orthorhombic Zr3Fe (Cmcm, no. 63) was studied in EAM (force field), where its volume of the unit cell (Z = 4) equals 306.9 Å³ and its volume per atom equals 19.18 Å³.
Within HSE06, tetragonal TaIrPtZn (I-4m2, no. 119) is found to have a volume of the unit cell of 119.5 Å³ and a number of formula units Z of 2.
Within SCC-DFTB (tight binding), bcc metallic silver is found to have a volume of the unit cell (2 atoms) of 38.55 Å³ and a volume per atom of 19.27 Å³.
monoclinic lithium boronitride (Li3BN2) (C2/m, no. 12) was studied in r²SCAN+rVV10, where its volume of the unit cell equals 109.3 Å³ and its number of formula units Z equals 2.